With r²SCAN, we obtain for LaAg2In2 in I4/mmm, No. 139 an EFG Vzz (In) of -8.19 ×10²¹ V/m², an In-site field-gradient asymmetry parameter of 0.00, an unsigned quadrupole coupling constant (QCC) of In of 153 MHz and a highest zero-field quadrupole resonance frequency of the In nuclei of 25.5 MHz.
Calculations on SrAu2Ga2Sn in P-3m1, No. 164 with r²SCAN yield a PDOS(EF) of strontium 4d orbitals per eV per atom of Sr of 0.36, a PDOS(EF) of gold 5d orbitals per eV per atom of Au of 0.095, a PDOS(EF) of gallium 4s orbitals per eV per atom of Ga of 0.068, a PDOS(EF) of gallium 4p orbitals per eV per atom of Ga of 0.41, a PDOS(EF) of tin 5s orbitals per eV per atom of Sn of 0.12 and a PDOS(EF) of tin 5p orbitals per eV per atom of Sn of 0.38.
Calculations on the (010) VO surface in Pmmn, No. 59 (VO termination above VO) with r2SCAN+U yield a change in distance of the outermost V atoms from the slab midplane on relaxation of -0.04 Å and a change in distance of the outermost O atoms from the slab midplane on relaxation of -0.01 Å.
With r²SCAN, we obtain for YAg2Au8 in C2/m, No. 12 a PDOS(EF) of yttrium 4d orbitals per eV per atom of Y of 0.58, a PDOS(EF) of silver 4d orbitals per eV per atom of Ag of 0.042 and a PDOS(EF) of gold 5d orbitals per eV per atom of Au of 0.063.